DFT results

Tl₃PaTe₄ in Cmmm / r²SCAN+rVV10 shifted to the HSE06 gap / theoretical excess of the optical onset over the energy gap: 0.56 eV / E_onset (direct absorption, α = 10/μm): 1.95 eV / direct optical absorption coefficient α at λ = 589 nm: 16 per μm / η_max of an ideal 0.5 μm thick solar cell (direct transitions only): 12.8 %
Nb3SiB in Cmcm / r2SCAN / plasma frequency: 2.92 eV / v_F,rms: 4.02 ×10⁵ m/s / ρ_0 × λ: 25.0 ×10⁻¹⁶ Ω m² / plasma frequency along the direction where it is lowest: 2.77 eV / plasma frequency along the direction where it is highest: 2.99 eV / resistivity scaling figure of merit ρλ for the best axis: 24.0 ×10⁻¹⁶ Ω m²
ZrSnSe₃S in Pmn2₁ / r²SCAN+rVV10 / ΔE_hull: 74 meV atom⁻¹ / E_coh: 4.43 eV atom⁻¹ / crystal density: 5.15 g/cc / ΔE_f with SOC: -0.986 eV atom⁻¹
RbNa(BF4)2 in R-3m / HSE06 / theoretical min. direct gap: 10.62 eV / theoretical band-gap energy (incl. SOC): 10.54 eV